Calculations on Ca2Nb2O7 [C2/m] with r2SCAN+rVV10 (remark: doubtful) yield a hole effective mass (harmonic mean over directions) of 1.931 m_0.

Calculations on Th$_3$P$_4$(110)/InP(110) with r2SCAN+rVV10 with HSE06 band edges yield a valence band discontinuity ΔE$_v$ (positive if higher in Th$_3$P$_4$) of 0.33 eV and a conduction band discontinuity ΔE$_c$ (positive if higher in Th$_3$P$_4$) of -0.51 eV.

Calculations on Sr$_2$CoTiO$_6$ [Fm$\bar{3}$m, No. 225] with r2SCAN+U yield an average cobalt spin moment with its induced spin polarisation included of 1 μB.

With r2SCAN meta-GGA, we obtain for La$_2$Pt$_5$Si [Imm2, No. 44] a real relative permittivity (n² − k²) at 633 nm of -4.9 and a dielectric loss factor ε″ at 633 nm wavelength of 18.